DFT results

Compound & Space group & Theory & Electron effective mass m* [m_e] \\
\hline
Br8 Hg2 Ir1 & C2/m & r²SCAN+rVV10 & 8.30 \\